Calculations on rhombohedral Na$_{2}$Pb(CO$_{3}$)$_{2}$ in No. 148 with r2SCAN yield an electrons per atom (filled shells, O 2p) of 4.8 and a band centre from the valence band top (filled shells, O 2p) of -3.19 eV. With HSE06, we obtain for hole-type charge carriers in hexagonal SmMgGa in No. 189 a Seebeck coefficient at 300 K (doping 1e+18 per cm³) of -18 μV/K, a Seebeck coefficient at 300 K (doping 1e+19 per cm³) of -18 μV/K, a Seebeck coefficient at 300 K (doping 1e+20 per cm³) of -17 μV/K and a Seebeck coefficient at 300 K (doping 1e+21 per cm³) of 16 μV/K. Calculations on Pm-3m LaCd(100) on I4/mmm Sr2TiO4(001) with r²SCAN+rVV10 yield a shortest distance across of 2.29 Å and an interface dipole of 1.71 eV. With r²SCAN+rVV10, we obtain for triclinic C$_{14}$H$_{13}$N$_{3}$O$_{2}$ in No. 2 a mean Bader basin volume (C) of 9.7 Å³, a mean Bader basin volume (H) of 6.2 Å³, a mean Bader basin volume (O) of 15.4 Å³ and a mean Bader basin volume (N) of 15.3 Å³. Calculations on wurtz-kesterite Ag$_{2}$CdSnS$_{4}$ with r²SCAN+rVV10 and r²SCAN yield an electron Frohlich coupling of 0.342, an electron polaron binding of 11 meV, an electron polaron mass of 0.15 m_e, a hole Frohlich coupling of 0.899, a hole polaron binding of 29 meV and a mean longitudinal polar phonon of 32 meV. Calculations on the (1 0 0) surface of tetragonal Tl$_{2}$MnSnSe$_{4}$ in No. 121 with r2SCAN yield a surface energy of 0.2 J/m2. Calculations on triclinic C$_{10}$H$_{24}$Cl$_{4}$CuN$_{4}$S$_{2}$ in No. 2 with r²SCAN+rVV10 yield a formation energy of -0.3 eV/atom. With r²SCAN+rVV10, we obtain for monoclinic Cs$_{4}$AuHF$_{2}$ in No. 10 a distance to the next valence band of 0.67 eV.